When Br$_6$Ge$_2$Sr (#12) is calculated with rVV10, the theoretical bandgap energy is 2.39 eV.

When MgYPd (Pnma) is calculated with MS1, the DOS near E$_F$ (about ±0.4 eV) is 0.616 states/eV per atom and the energy relative to the P-62m phase is 3.27 meV per atom.

When O$_2$SnZn (#59) is calculated with PBEsol+D3 (remark: doubtful: it includes the strain energy of another functional's geometry), the formation energy per atom is -1.15 eV/atom.

When Cu$_2$GeS$_2$Se$_2$Zn (#42) is calculated with DFT-r2SCAN, the modulus of the zinc nuclear quadrupole coupling e²Qq/h is 5.43 MHz, the Zn NQR frequency ν$_{NQR}$ (highest line) is 1.57 MHz, the EFG V$_{zz}$ (Ge) is -1.11 ×10²¹ V/m², the germanium electric field gradient (EFG) asymmetry parameter is 0.07, the modulus of the germanium nuclear quadrupole coupling e²Qq/h is 5.24 MHz and the Ge NQR frequency ν$_{NQR}$ (highest line) is 0.874 MHz.

We ran r²SCAN+rVV10 on tetragonal Nb$_3$B$_2$ (110) grown on tetragonal Sr$_4$P$_2$O (001) (remark: this method failed a lab check: work of separation) and found that its work of separation is 1.56 J m⁻².

When F$_9$SbSn$_3$ (#57) is calculated with DFT-r2SCAN, the EFG V$_{zz}$ (Sb) is -34.6 ×10²¹ V/m², the antimony electric field gradient (EFG) asymmetry parameter is 0.01, the modulus of the antimony nuclear quadrupole coupling e²Qq/h is 455 MHz and the Sb NQR frequency ν$_{NQR}$ (highest line) is 136 MHz.

We ran r²SCAN+U on the (011) surface of Ag$_2$O$_8$P$_2$V (#14) (top layer half a plane of O, then half a plane of O and Ag$_2$O, from the bulk band edges) and found that its surface ionization energy is 6.30 eV.

We ran DFT-r2SCAN on Lu2W3O12 (Pbcn) and found that its highest phonon frequency ω$_{max}$ is 1023 cm^-1, its ⟨ω$_{ph}$⟩ is 364 cm^-1, its Debye temperature from the mean lattice vibrational frequency is 699 K, its width of the widest forbidden frequency range between phonon bands is 469 cm^-1, its vibrational zero-point energy is 67.8 meV per atom and its c$_v$ at 298 K is 0.293 J/(g K).

We ran r²SCAN+U shifted to the HSE06 gap on F$_6$NiOs (#148) and found that its static refractive index n(0) is 1.69, its optical permittivity ε$_{opt}$ is 2.85, its refractive index n (λ = 589 nm) is 1.73, its zero-frequency electronic birefringence Δn(0) is 0.038, its birefringence at 589 nm is 0.054 and its direct optical absorption onset E$_{onset}$ at 1 μm⁻¹ is 2.33 eV.

We ran DFT-r2SCAN on ClPtSe (#131) and found that its maximum ρλ over the transport axes is 223 ×10⁻¹⁶ Ω m².

We ran r²SCAN+rVV10 on C$_4$H$_8$F$_4$MoN$_2$O$_4$Zn (#152) and found that its modulus of the molybdenum nuclear quadrupole coupling e²Qq/h is 5.33 MHz and its Mo NQR frequency ν$_{NQR}$ (highest line) is 1.41 MHz.

When AuInAl (P4/nmm) is calculated with DFT-r2SCAN, the formation energy per atom is -0.38 eV/atom.